Calculated properties

1. Ba2MnPd3Sb4 (P-4m2), (100) surface, ending in BaPd2Sb2 over BaMnPdSb2 and, on the other side, ending in BaMnPdSb2 over BaPd2Sb2: r²SCAN+rVV10 mean surface energy 0.90 J/m², mean tensile surface stress averaged over directions 1.2 N/m